DFT results

When Zr2NiRuSb2 [I-42d] is calculated with HSE06 with spin–orbit coupling, the thermopower S (undoped, T = 600 K) is -54 μV/K and the thermopower S (undoped, T = 900 K) is -78 μV/K. When ordered CuAlSe<sub>1.5</sub>S<sub>0.5</sub> [#5] is calculated with r2SCAN with spin–orbit coupling, the thermopower S (undoped, T = 900 K) is -744 μV/K. We ran HSE06 with spin–orbit coupling on AuLuSi [#187] and found that its thermopower S (undoped, T = 300 K) is -9 μV/K, its thermopower S (undoped, T = 600 K) is -15 μV/K and its thermopower S (undoped, T = 900 K) is -21 μV/K. We ran r2SCAN with spin–orbit coupling on Ba4YCuW2O12 [P4/mmm] (remark: The undoped crystal's own electrons and holes change the coefficient by 10 μV/K or more up to 10²⁰ per cm³ at 300 K, up to 10²¹ at 600 K and up to 10²¹ at 900 K, and the second set's often at heavier doping and lower temperature too. Those values, of which some even have their sign reversed, hang on the gap, and on giving electrons and holes the same relaxation time. r2SCAN usually makes a gap too narrow. HSE06 gives these bands a gap of 1.37 eV) and found that its thermopower S (undoped, T = 300 K) is -83 μV/K, its thermopower S (undoped, T = 600 K) is -58 μV/K and its thermopower S (undoped, T = 900 K) is -55 μV/K. When CuRhS<sub>2</sub> [#166] is calculated with r2SCAN with spin–orbit coupling (remark: The undoped crystal's own electrons and holes change the coefficient by 10 μV/K or more up to 10¹⁸ per cm³ at 600 K and up to 10¹⁹ at 900 K, and the second set's often at heavier doping and lower temperature too. Those values, of which some even have their sign reversed, hang on the gap, and on giving electrons and holes the same relaxation time. r2SCAN usually makes a gap too narrow. HSE06 gives these bands a gap of 1.65 eV), the thermopower S (undoped, T = 600 K) is -457 μV/K and the thermopower S (undoped, T = 900 K) is -314 μV/K. We ran r2SCAN with spin–orbit coupling on InSiTe<sub>3</sub> [#162] (remark: The undoped crystal's own electrons and holes change the coefficient by 10 μV/K or more up to 10¹⁸ per cm³ at 600 K and up to 10¹⁹ at 900 K, and the second set's often at heavier doping and lower temperature too. Those values, of which some even have their sign reversed, hang on the gap, and on giving electrons and holes the same relaxation time. r2SCAN usually makes a gap too narrow. HSE06 gives these bands a gap of 0.81 eV) and found that its intrinsic Seebeck coefficient along the a axis at 300 K is 252 μV/K, its intrinsic Seebeck coefficient along the a axis at 600 K is 5 μV/K, its intrinsic Seebeck coefficient along the a axis at 900 K is -87 μV/K, its thermoelectric power of the undoped crystal parallel to the c axis at 300 K is -735 μV/K, its thermoelectric power of the undoped crystal parallel to the c axis at 600 K is -371 μV/K and its thermoelectric power of the undoped crystal parallel to the c axis at 900 K is -240 μV/K. We ran r2SCAN with spin–orbit coupling on alpha-tin selenide (remark: The undoped crystal's own electrons and holes change the coefficient by 10 μV/K or more up to 10¹⁸ per cm³ at 900 K, and the second set's often at heavier doping and lower temperature too. Those values hang on the gap, and on giving electrons and holes the same relaxation time. r2SCAN usually makes a gap too narrow. HSE06 gives these bands a gap of 1.01 eV) and found that its thermopower S (undoped, T = 600 K) is -236 μV/K and its thermopower S (undoped, T = 900 K) is -227 μV/K. When Pb<sub>6</sub>Se<sub>5</sub> [#12] is calculated with HSE06 with spin–orbit coupling, the Seebeck coefficient α (undoped, direction of maximum σ, T = 300 K) is 40 μV/K, the Seebeck coefficient α (undoped, direction of maximum σ, T = 600 K) is 70 μV/K, the Seebeck coefficient α (undoped, direction of maximum σ, T = 900 K) is 82 μV/K, the Seebeck coefficient S of the undoped material at 300 K along the axis of second-highest conductivity is -41 μV/K, the Seebeck coefficient S of the undoped material at 600 K along the axis of second-highest conductivity is -59 μV/K and the Seebeck coefficient S of the undoped material at 900 K along the axis of second-highest conductivity is -63 μV/K. When GaN<sub>3</sub>Sr<sub>3</sub> [#176] is calculated with HSE06 with spin–orbit coupling, the intrinsic Seebeck coefficient along the a axis at 900 K is -787 μV/K and the thermoelectric power of the undoped crystal parallel to the c axis at 900 K is -184 μV/K. When KMo<sub>3</sub>Se<sub>3</sub> [#176] is calculated with r2SCAN with spin–orbit coupling (remark: The undoped crystal's own electrons and holes change the coefficient by 10 μV/K or more up to 10²⁰ per cm³ at 300 K, up to 10²⁰ at 600 K and up to 10²⁰ at 900 K, and the second set's often at heavier doping and lower temperature too. Those values, of which some even have their sign reversed, hang on the overlap, and on giving electrons and holes the same relaxation time. r2SCAN can close a real gap. HSE06 gives these bands no gap), the thermopower S (undoped, T = 300 K) is -1 μV/K, the thermopower S (undoped, T = 600 K) is -2 μV/K and the thermopower S (undoped, T = 900 K) is -7 μV/K. When AgS<sub>4</sub>SbSn [#74] is calculated with r2SCAN with spin–orbit coupling (remark: The undoped crystal's own electrons and holes change the coefficient by 10 μV/K or more up to 10²⁰ per cm³ at 300 K, up to 10²⁰ at 600 K and up to 10²¹ at 900 K, and the second set's often at heavier doping and lower temperature too. Those values, of which some even have their sign reversed, hang on the gap, and on giving electrons and holes the same relaxation time. r2SCAN usually makes a gap too narrow. HSE06 gives these bands a gap of 0.43 eV), the thermoelectric power of the undoped crystal parallel to the c axis at 300 K is 38 μV/K, the thermoelectric power of the undoped crystal parallel to the c axis at 600 K is -26 μV/K and the thermoelectric power of the undoped crystal parallel to the c axis at 900 K is -46 μV/K. We ran r2SCAN with spin–orbit coupling on Na3AgO2 [Ibam] and found that its thermopower S (undoped, T = 900 K) is -244 μV/K. When ScSiTe<sub>3</sub> [#162] is calculated with HSE06 with spin–orbit coupling, the thermopower S (undoped, T = 600 K) is 139 μV/K and the thermopower S (undoped, T = 900 K) is 83 μV/K. We ran r2SCAN with spin–orbit coupling on AgFSSr [#129] and found that its intrinsic Seebeck coefficient along the a axis at 900 K is -395 μV/K and its thermoelectric power of the undoped crystal parallel to the c axis at 900 K is -980 μV/K. When monoclinic Cu<sub>2</sub>S<sub>3</sub>Si is calculated with HSE06 with spin–orbit coupling, the Seebeck coefficient α (undoped, direction of maximum σ, T = 900 K) is -506 μV/K, the Seebeck coefficient S of the undoped material at 900 K along the axis of second-highest conductivity is 636 μV/K and the intrinsic Seebeck coefficient along the least conductive principal axis at 900 K is -60 μV/K. We ran r2SCAN with spin–orbit coupling on LaBiO4 [C2/c] (remark: The undoped crystal's own electrons and holes change the coefficient by 10 μV/K or more up to 10¹⁸ per cm³ at 900 K, and the second set's often at heavier doping and lower temperature too. Those values hang on the gap, and on giving electrons and holes the same relaxation time. r2SCAN usually makes a gap too narrow. HSE06 gives these bands a gap of 2.49 eV) and found that its thermopower S (undoped, T = 900 K) is -728 μV/K. When Bi<sub>2</sub>Se<sub>7</sub>Sn<sub>4</sub> [#12] is calculated with HSE06 with spin–orbit coupling, the intrinsic Seebeck coefficient along the least conductive principal axis at 300 K is 40 μV/K, the intrinsic Seebeck coefficient along the least conductive principal axis at 600 K is 38 μV/K and the intrinsic Seebeck coefficient along the least conductive principal axis at 900 K is 40 μV/K. When Ag<sub>2</sub>AsCuO<sub>4</sub> [#1] is calculated with HSE06 with spin–orbit coupling, the Seebeck coefficient α (undoped, direction of maximum σ, T = 600 K) is -740 μV/K, the Seebeck coefficient α (undoped, direction of maximum σ, T = 900 K) is -528 μV/K, the Seebeck coefficient S of the undoped material at 600 K along the axis of second-highest conductivity is -539 μV/K, the Seebeck coefficient S of the undoped material at 900 K along the axis of second-highest conductivity is -404 μV/K, the intrinsic Seebeck coefficient along the least conductive principal axis at 600 K is -764 μV/K and the intrinsic Seebeck coefficient along the least conductive principal axis at 900 K is -546 μV/K. We ran HSE06 with spin–orbit coupling on Ag<sub>2</sub>BaSe<sub>4</sub>Si [#121] and found that its thermopower S (undoped, T = 600 K) is -412 μV/K and its thermopower S (undoped, T = 900 K) is -287 μV/K. When NiP [Pbca] is calculated with r2SCAN with spin–orbit coupling (remark: The undoped crystal's own electrons and holes change the coefficient by 10 μV/K or more up to 10²¹ per cm³ at 300 K, up to 10²¹ at 600 K and up to 10²¹ at 900 K, and the second set's often at heavier doping and lower temperature too. Those values, of which some even have their sign reversed, hang on the overlap, and on giving electrons and holes the same relaxation time. r2SCAN can close a real gap. HSE06 gives these bands no gap), the thermoelectric power of the undoped crystal parallel to the c axis at 300 K is 9 μV/K, the thermoelectric power of the undoped crystal parallel to the c axis at 600 K is 9 μV/K and the thermoelectric power of the undoped crystal parallel to the c axis at 900 K is 6 μV/K. We ran r2SCAN with spin–orbit coupling on ordered CuGaTe<sub>0.5</sub>S<sub>1.5</sub> [#5] (remark: The undoped crystal's own electrons and holes change the coefficient by 10 μV/K or more up to 10¹⁸ per cm³ at 900 K, and the second set's often at heavier doping and lower temperature too. Those values hang on the gap, and on giving electrons and holes the same relaxation time. r2SCAN usually makes a gap too narrow. HSE06 gives these bands a gap of 1.74 eV) and found that its thermopower S (undoped, T = 600 K) is -538 μV/K and its thermopower S (undoped, T = 900 K) is -373 μV/K. When CdSe [R3m] is calculated with HSE06 with spin–orbit coupling, the thermopower S (undoped, T = 900 K) is -615 μV/K. We ran r2SCAN with spin–orbit coupling on Bi<sub>2</sub>In<sub>2</sub>Se<sub>5</sub> [#164] (remark: The undoped crystal's own electrons and holes change the coefficient by 10 μV/K or more up to 10²⁰ per cm³ at 300 K, up to 10²¹ at 600 K and up to 10²¹ at 900 K, and the second set's often at heavier doping and lower temperature too. Those values, of which some even have their sign reversed, hang on the overlap, and on giving electrons and holes the same relaxation time. r2SCAN can close a real gap. HSE06 gives these bands no gap) and found that its thermopower S (undoped, T = 300 K) is 6 μV/K. We ran r2SCAN with spin–orbit coupling on Bi<sub>4</sub>CaO<sub>9</sub> [#13] (remark: The undoped crystal's own electrons and holes change the coefficient by 10 μV/K or more up to 10¹⁸ per cm³ at 900 K, and the second set's often at heavier doping and lower temperature too. Those values hang on the gap, and on giving electrons and holes the same relaxation time. r2SCAN usually makes a gap too narrow. HSE06 gives these bands a gap of 2.13 eV) and found that its Seebeck coefficient α (undoped, direction of maximum σ, T = 900 K) is -207 μV/K and its Seebeck coefficient S of the undoped material at 900 K along the axis of second-highest conductivity is -723 μV/K.